- KNaZnCdBiSb (P3m1): WC density of states within about 0.2 eV of the Fermi energy 0.083 states/eV per atom
- Mg₄AsPN₆ (Cm, monoclinic): HSE06 calculated energy band gap 4.51 eV
- zinc-blende SiGe (F-43m), vacancy of Ge next to interstitial O, an ordered alloy: HSE06 (remark: v_Ge–O_i can rearrange into a lower defect; v_Ge(0) can rearrange into a lower defect) association energy (isolated defects minus complex) for E_F at the VBM 2.57 eV, association energy (isolated defects minus complex) for neutral defects 2.57 eV
- AlGaIn₄N₆ (P3m1, trigonal): GFN1-xTB (tight binding) lowest Γ-point phonon frequency excluding acoustic modes (imaginary reported as negative) 35.55 cm-1
- InCrO3 (Pnma), at 600 K: r2SCAN+U median mean free path of heat-carrying phonons 10 nm, thermal-conductivity-weighted median phonon group velocity 3.2 km s⁻¹, median phonon lifetime (heat-carrying modes) 2.6 ps
- Pm-3m RuAl(110) on Pca21 ZrO2(110): r2SCAN+rVV10 shortest distance across the interface 1.97 Å, dipole-induced potential shift at the interface 1.25 eV
- NbAg5 (P4/mmm): PBEsol volume per atom 16.7 Å³ per atom
- ZrCuSi (P4/nmm): r²SCAN density of states at the Fermi energy 0.36 per eV per atom
- Cu₂SiS₃ (Cmc2₁, orthorhombic), migration of the Cu vacancy, ion charge: 1, path: the easiest: r2SCAN on a learned potential's paths migration energy ΔE_m 0.66 eV
- GaYF₆ (Fm-3m, cubic): PET-MAD-S 1.6+D3(BJ) (machine-learned potential) Voigt–Reuss–Hill shear modulus 39.07 GPa, Young's modulus E in the Hill approximation 103.1 GPa, elastic tensor component C11 241.8 GPa, elastic tensor component C12 21.67 GPa, elastic tensor component C44 16.10 GPa, Hill-averaged Poisson ratio 0.319
- Ti₃Y₂B₂ (P6₃/mmc, hexagonal): r²SCAN magnetization M 0.00 μB/atom
- Ba3Ag4Bi4 (Immm), (001) surface, ending in BaBi2 over Ba: r2SCAN+rVV10 work function 3.98 eV
- K2NiF4-type C2S (I4/mmm, tetragonal), native O interstitial, in the growth regime where the defect forms most readily: r2SCAN with HSE06 band edges formation energy (charge +1, Fermi level at VBM) 2.20 eV, formation energy (charge 0, Fermi level at VBM) 2.90 eV, formation energy (charge -1, Fermi level at VBM) 6.04 eV, formation energy (charge -2, Fermi level at VBM) 9.19 eV
- SrCa2Zr3N6 (C2/m): PBEsol volume per atom 13.4 Å³ per atom
- chalcopyrite BeSiAs₂ (I-42d, tetragonal), (110) face, BeSiAs₂ termination above BeSiAs₂, from the bulk band edges: r²SCAN E_vac − E_VBM 5.35 eV
- Sr4SeS3 (P4/mmm): r2SCAN+rVV10 avg. on-site spring constant k of Sr 84 N/m, avg. on-site spring constant k of Se 91 N/m, avg. on-site spring constant k of S 76 N/m